We ran DFT-HSE06 on the (11-20) surface of rhombohedral BiBr₆CsLi₂ (R-3) (6.9 Å thick) and found that its average nearest-neighbor distance ⟨dNN⟩ is 2.694 Å, its film thickness measured between the outermost atomic centers is 5.481 Å and its shortest interatomic contact is 2.460 Å. We ran DFT-PBEsol on tetragonal CaGa₃Mg (I-4m2) (cell parameters taken from CaZnGa₃) (remark: without LO-TO splitting) and found that its highest-frequency Γ mode without LO–TO splitting is 298 cm^-1. When tetragonal B₂CuTi₂ (P4/mbm) is calculated with DFT-HSE06 (remark: doubtful: it includes the strain energy of another functional's geometry), the formation energy per atom is -0.62 eV/atom. When the (10-1) surface of monoclinic Ag₅Ga₆O₁₂ (P2₁/m) is calculated with DFT-r2SCAN, the surface energy per unit area is 0.79 J/m2. When monoclinic BrFHRb (Cm) is calculated with r2SCAN+rVV10, the fluorine electric field gradient (Vzz) is 20.5 ×10²¹ V/m² and the asymmetry parameter of the electric field gradient at F is 0.06. When trigonal CuF₆KNa (P312) is calculated with DFT-r2SCAN, the formation energy per atom is -2.13 eV/atom. When tetragonal Ba₂CaPt₄Sn₃ (P-4m2) is calculated with DFT-r2SCAN, the reflectivity (450 nm) is 33 %, the reflectivity (550 nm) is 46 %, the reflectivity (633 nm) is 59 % and the reflectivity (650 nm) is 60 %. We ran DFT-HSE06 on interstitial O in epsilon-Bi2O3 (Pccn) and found that its trap level Et − Ev (+/2+) is 0.56 eV, its trap depth Ec − Et (+/2+) is 2.72 eV, its trap level Et − Ev (0/+) is 0.86 eV, its donor ionization energy (0/+) is 2.42 eV, its acceptor ionization energy (-/0) is 1.23 eV and its trap depth Ec − Et (-/0) is 2.04 eV.